## tetragonal Sr<sub>2</sub>Ir<sub>2</sub>GaSi (P4mm, #99)
vdW-DF3-opt1 results
conventional cell volume: 133.8 Å³
number of atoms in the cell: 6